First-principles data

Within PBEsol, LaCoO₃ (lanthanum cobaltite) (space group Imma, no. 74) is found to have a unit-cell volume of 219.6 Å³ and a number of atoms in the cell of 20. Within rev-vdW-DF2, InAl₃Sb₄ (space group Pmm2, no. 25) is found to have a unit cell volume of 249.3 Å³, a number of atoms in the cell of 8 and a volume per atom of 31.17 Å³. Within PBE, Mn2Pd3Sn (space group P-3m1) is found to have a cell volume (12 atoms) of 193.6 Å³. Within PBEsol, ZnTiO3 (space group Cmc21) is found to have a cell volume V of 209.4 Å³, a number of formula units Z of 4 and a volume per atom of 10.47 Å³. ThZrTiO6 (space group Cm) was studied in HSE06, where its unit cell volume equals 246.9 Å³ and its number of atoms in the cell equals 18. Within r2SCAN, A15 V₃Pd is found to have a volume of the unit cell (Z = 2) of 109.3 Å³. Pb₂MnFeO₆ (space group P4/mmm, no. 123) was studied in PBEsol, where its unit cell volume (10 atoms) equals 111.6 Å³. MnP-type iridium monosilicide (space group Pnma, no. 62) was studied in PBE, where its volume of the unit cell (8 atoms) equals 115.1 Å³. K2Sr3O4 (space group R-3m) was studied in r2SCAN, where its volume of the unit cell (hexagonal axes, Z = 3) equals 586.4 Å³. Zr2PdZn (space group Fm-3m) was studied in PBEsol, where its conventional cell volume equals 289.9 Å³ and its number of atoms in the cell equals 16. Within PBEsol, body-centered cubic gold is found to have a unit-cell volume (2 atoms) of 34.02 Å³. ZnAl₂Te₄ (zinc aluminum telluride) (space group I4̄2m, no. 121) was studied in r²SCAN+rVV10, where its volume of the unit cell (Z = 2) equals 425.5 Å³. Within SevenNet-0 (machine-learned potential), ScNbO4 (space group Cmc21) is found to have a volume of the unit cell of 318.6 Å³, a number of atoms in the cell of 24 and a volume per atom of 13.28 Å³. Within r2SCAN, LiNdO2 (space group P4/mmm) is found to have a unit cell volume of 48.88 Å³ and a number of atoms in the cell of 4. LaSm₃Fe₄O₁₂ (space group Pm, no. 6) was studied in PBE+U, where its unit cell volume equals 242.0 Å³ and its number of atoms in the cell equals 20. La₂YbS₄ (space group I4̄2d, no. 122) was studied in r2SCAN, where its unit cell volume equals 649.6 Å³ and its number of atoms in the cell equals 28. Within PBE, Ta₃Os (space group I4/mmm, no. 139) is found to have a unit cell volume of 544.6 Å³ and a number of atoms in the cell of 32. Within HSE06, La₂NbO₅ (space group C2/m, no. 12) is found to have a unit-cell volume (32 atoms) of 487.7 Å³. Within r2SCAN, ZrPtNi4 (space group F-43m) is found to have a conventional cell volume of 304.1 Å³ and a number of formula units Z of 4. MgSe (space group P63/mmc) was studied in r²SCAN+rVV10, where its volume of the conventional unit cell equals 97.32 Å³ and its number of formula units Z equals 2. Y₂BiAs (space group R3̄m, no. 166) was studied in r2SCAN, where its unit cell volume (hexagonal axes) equals 335.2 Å³ and its number of atoms in the cell equals 12. Fe₄SiGeO₈ (space group F4̄3m, no. 216) was studied in LDA, where its conventional cell volume (56 atoms) equals 544.0 Å³ and its volume per atom equals 9.715 Å³. Mg₃TaO₅ (space group P2₁/m, no. 11) was studied in r2SCAN, where its unit cell volume (36 atoms) equals 370.1 Å³. CeNbSi (space group P4/nmm, no. 129) was studied in r2SCAN, where its cell volume (Z = 2) equals 134.2 Å³.